Calculated properties

PBE gives AuGaSe2 [C2/m] a cell volume (8 atoms) of 166.5 Å³.
r2SCAN gives strontium arsenate [#166] a cell volume (hexagonal axes, 39 atoms) of 542.5 Å³ and a volume per atom of 13.91 Å³.
LDA predicts that Ge4N4OS [Cm] has a volume of the conventional unit cell (Z = 2) of 284.9 Å³.
PET-OMat-S (machine-learned potential) gives RuSi [F-43m] a conventional cell volume (8 atoms) of 150.5 Å³ and a volume per atom of 18.82 Å³.
PW91 predicts that half-Heusler lithium zinc nitride has a unit cell volume (12 atoms) of 119.7 Å³.
r2SCAN gives Ba2Sr2MnFeTaWO12 [#81] a unit-cell volume of 262.4 Å³ and a number of atoms in the cell of 20.
r2SCAN gives corundum-type cobalt(III) oxide a unit-cell volume (hexagonal axes) of 252.6 Å³ and a number of formula units Z of 6.
r2SCAN+rVV10 gives GaB2As2Sb [#44] a volume of the unit cell (12 atoms) of 212.8 Å³ and a volume per atom of 17.73 Å³.